Simulation summary

formula & space group & system & functional & defect's deepest level, from the nearer band edge [eV] \\
\hline
Bi3O2S3 & I4/mmm & interstitial C & r2SCAN+rVV10, against HSE06's band edges & 0.40 \\